Calculated properties

| Crystal | Symmetry | Theory | Theoretical band gap [eV] |
|---|---|---|---|
| Al3SiCN3 | Pm, No. 6 | RS-DDH | 5.1 |
| Pu2NBr3 | C2/m, No. 12 | HSE06 | 1.5 |